{"formula": "FeVMoO7", "sg": "P-1", "xc": "Meep, on r²SCAN+U with the gap of HSE06", "wire-grid extinction ratio at 248 nm [dB]": 20.2, "wire-grid transmittance at 248 nm [%]": 53}